formula, symmetry, system, method, remark, result
AgCu₂Br₄, "I4̄, tetragonal", -, HSE06, -, frequency of the lowest Γ-point optical mode (negative values denote imaginary frequencies) 37.66 cm-1
Sn₄BN₃, "Pm3̄m, cubic", -, PBEsol, -, frequency of the lowest Γ-point optical mode (negative values denote imaginary frequencies) 31.58 cm-1
CrPt₂Ni₂, "C2/m, monoclinic", -, PBEsol, not the ground state, frequency of the lowest Γ-point optical mode (negative values denote imaginary frequencies) 140.4 cm-1
B11 TiAu, "P4/nmm, tetragonal", -, PET-OMat-S (machine-learned potential), -, frequency of the lowest Γ-point optical mode (negative values denote imaginary frequencies) 94.55 cm-1
V₄MoC₄, "I4/m, tetragonal", -, PBEsol, -, frequency of the lowest Γ-point optical mode (negative values denote imaginary frequencies) 146.6 cm-1
Na₂Ag₂Al, "Immm, orthorhombic", -, PBEsol, -, frequency of the lowest Γ-point optical mode (negative values denote imaginary frequencies) 65.34 cm-1
Si3As4, P-43m, -, r2SCAN, -, frequency of the lowest Γ-point optical mode (negative values denote imaginary frequencies) 103.2 cm-1
WMnAl, "I4mm, tetragonal", -, PBEsol, -, frequency of the lowest Γ-point optical mode (negative values denote imaginary frequencies) 221.5 cm-1
R-niobia, "C2/m, monoclinic", "-3% uniaxial strain along [001], other dimensions held", PET-OMat-S (machine-learned potential), -, frequency of the lowest Γ-point optical mode (negative values denote imaginary frequencies) 84.25 cm-1
C9H5N, P-1, at 1 GPa, rVV10, -, frequency of the lowest Γ-point optical mode (negative values denote imaginary frequencies) 34.89 cm-1
BaMgZnAl, "F4̄3m, cubic", at 1.5 GPa, HISS+SOC, -, frequency of the lowest Γ-point optical mode (negative values denote imaginary frequencies) 96.75 cm-1
Ag2TeI4, I4/m, "+1.6% biaxial strain in the (100) plane, other dimensions held", MACE-MPA-0 (machine-learned potential), -, frequency of the lowest Γ-point optical mode (negative values denote imaginary frequencies) 30.24 cm-1
BaAu2GaGe, I-4m2, -1.5% biaxial strain in the (110) plane, PBEsol, -, frequency of the lowest Γ-point optical mode (negative values denote imaginary frequencies) 56.36 cm-1
LaNiAl4Ge2, R-3m, +1% biaxial strain in the (0001) plane, MACE-MPA-0 (machine-learned potential), -, frequency of the lowest Γ-point optical mode (negative values denote imaginary frequencies) 63.64 cm-1
CaHOF, R3m, -0.8% biaxial strain in the (0001) plane, PBEsol, -, frequency of the lowest Γ-point optical mode (negative values denote imaginary frequencies) 235.9 cm-1; mean electronic dielectric constant ε_∞ 2.328; static refractive index n(0) averaged over directions 1.526
BeCdGe₂As₄, "I4̄, tetragonal", -, PET-OMat-S (machine-learned potential), -, frequency of the lowest Γ-point optical mode (negative values denote imaginary frequencies) 65.01 cm-1
Hf₂ZrSe₂Te₄, "P3m1, trigonal", +0.8% uniaxial strain along [11-20], rVV10, -, frequency of the lowest Γ-point optical mode (negative values denote imaginary frequencies) 17.22 cm-1
Zr₃As₄, "I4̄3d, cubic", -, PBEsol, -, frequency of the lowest Γ-point optical mode (negative values denote imaginary frequencies) 102.6 cm-1
BaSrSe2O6, R-3, -, r2SCAN, -, frequency of the lowest Γ-point optical mode (negative values denote imaginary frequencies) 71.09 cm-1; mean electronic dielectric constant ε_∞ 3.015; static refractive index n(0) averaged over directions 1.736; signed birefringence (n_ε − n_ω) -0.135
TiWCoCu, Pm, -, SevenNet-0 (machine-learned potential), doubtful: it relaxed to a cell whose proportions differ from the given one's by over 8%, frequency of the lowest Γ-point optical mode (negative values denote imaginary frequencies) 69.28 cm-1
Ir₃ZnGa₂, "P4/mmm, tetragonal", -, MACE-MPA-0 (machine-learned potential), -, frequency of the lowest Γ-point optical mode (negative values denote imaginary frequencies) 71.48 cm-1
Sc₂Br₄ICl, "Cm, monoclinic", -, r2SCAN+D3(BJ), -, frequency of the lowest Γ-point optical mode (negative values denote imaginary frequencies) 51.72 cm-1
ordered AuBr₀.₅I₀.₅, "P4̄2₁m, tetragonal", -, LDA, -, frequency of the lowest Γ-point optical mode (negative values denote imaginary frequencies) 18.15 cm-1
LaMgNi₂Ga₂, "P3̄m1, trigonal", at 9 GPa, PET-OMat-S (machine-learned potential), -, frequency of the lowest Γ-point optical mode (negative values denote imaginary frequencies) 83.57 cm-1